DFT results

1. TaSe2 in No. 166, under uniaxial strain of -2.25% in the [11-20] direction: r²SCAN+D3(BJ) lowest optical phonon frequency at Γ (imaginary shown as negative) 152.7 cm⁻¹
2. Bi6WO12 in No. 148, sheared by +1.5% between the [1-100] and [11-20] axes: DFT-r2SCAN lowest optical phonon frequency at Γ (imaginary shown as negative) 63.00 cm⁻¹, ε∞ (isotropic average) 6.026, isotropically averaged refractive index n(λ → ∞) 2.455
3. TiV2Rh9 in No. 164: DFT-r2SCAN lowest optical phonon frequency at Γ (imaginary shown as negative) 98.28 cm⁻¹
4. L12 Pt3Ga in No. 221: DFT-HSE06 lowest optical phonon frequency at Γ (imaginary shown as negative) 99.81 cm⁻¹
5. Cu4Ni2Sn3Sb3 in No. 155, biaxially strained by +3% in the (11-20) plane: DFT-PBEsol lowest optical phonon frequency at Γ (imaginary shown as negative) 73.83 cm⁻¹
6. L12 CrNi3 in Pm-3m: DFT-PBEsol lowest optical phonon frequency at Γ (imaginary shown as negative) 219.2 cm⁻¹
7. Sn3S2Se2Te2 in P3m1: r²SCAN+D3(BJ) lowest optical phonon frequency at Γ (imaginary shown as negative) 17.91 cm⁻¹
8. TiAs2O6F2 in P-3m1: HSE06+D3 lowest optical phonon frequency at Γ (imaginary shown as negative) -85.73 cm⁻¹